Simulation summary

When a Nb dopant on a W site in I-WCu2S4 is calculated with DD-RSH-CAM, the transition level above valence band (+1/0) is 0.44 eV, the transition level below conduction band (+1/0) is 2.37 eV, the transition level above valence band (0/-1) is 0.73 eV and the transition level below conduction band (0/-1) is 2.07 eV. We ran hybrid DFT (HSE06) on a F dopant on an O site in magnesium cadmium zinc oxide Mg2CdZnO4 in I-42m, no. 121 and found that its transition level above valence band (+1/0) is 2.92 eV and its transition level below conduction band (+1/0) is 0.07 eV. When the complex formed by an interstitial F atom and a Mo dopant on an In site in bixbyite In2O3 is calculated with PBE0 (remark: Mo_In–F_i(+2) is lower with its parts further apart), the transition level above valence band (+2/+1) is 2.21 eV. When Se on Cl's site in AgBi2Se3Cl in P21/m is calculated with r²SCAN+rVV10 with HSE06 band edges, the transition level above valence band (0/-1) is 0.00 eV and the transition level below conduction band (0/-1) is 1.10 eV. When a B dopant on a Ge site in zinc-blende GeSi in F-43m, no. 216 is calculated with hybrid DFT (HSE06), the transition level above valence band (0/-1) is 0.03 eV. We ran hybrid DFT (HSE06) on an interstitial Cu atom in CsOH·3H2O in P21/c, no. 14 (remark: further charges may be stable) and found that its transition level above valence band (+3/+2) is 1.26 eV, its transition level below conduction band (+3/+2) is 5.25 eV, its transition level above valence band (+2/+1) is 2.88 eV, its transition level below conduction band (+2/+1) is 3.63 eV, its transition level above valence band (+1/-1) is 5.30 eV and its transition level below conduction band (+1/-1) is 1.21 eV. We ran hybrid DFT (HSE06) on Tb on Ag's site in Ag2In2Te3S in C2 (remark: further charges may be stable; 4f levels left out) and found that its transition level above valence band (+2/+1) is 1.02 eV, its transition level below conduction band (+2/+1) is 0.04 eV, its transition level above valence band (+1/0) is 1.05 eV and its transition level below conduction band (+1/0) is 0.01 eV. When a vacant O site in gallium oxide GaO in P41212, no. 92 is calculated with DD-RSH-CAM, the transition level above valence band (+2/0) is 2.36 eV, the transition level below conduction band (+2/0) is 3.73 eV, the transition level above valence band (0/-1) is 4.89 eV, the transition level below conduction band (0/-1) is 1.21 eV, the transition level above valence band (-1/-2) is 5.31 eV and the transition level below conduction band (-1/-2) is 0.79 eV. We ran hybrid DFT (HSE06) on Yb on Mg's site in akimotoite (MgSiO3) in R-3 (remark: further charges may be stable) and found that its transition level above valence band (+1/0) is 5.04 eV and its transition level below conduction band (+1/0) is 3.10 eV. We ran DD-RSH-CAM on an Al dopant on a Be site in zinc beryllium selenide ZnBe2Se3 in Cc, no. 9 (4a position with (x, y, z) = (0.0, 0.25, 0.5)) and found that its transition level above valence band (+1/-1) is 3.52 eV and its transition level below conduction band (+1/-1) is 0.46 eV. We ran r²SCAN with HSE06 band edges on interstitial H in Fe3Al2Si3 in P-1 (remark: further charges may be stable) and found that its transition level above valence band (+1/0) is 0.45 eV and its transition level below conduction band (+1/0) is 0.55 eV. We ran hybrid DFT (HSE06) on a Ba interstitial in barium gold oxide BaAu2O4 in I41/a, no. 88 (remark: further charges may be stable) and found that its transition level above valence band (+2/0) is 1.48 eV and its transition level below conduction band (+2/0) is 1.62 eV.